DFT results

With DFT-LDA, we obtain for VWRhAg in Pmmm, #47 a unit cell volume (4 atoms) of 56.53 Å³.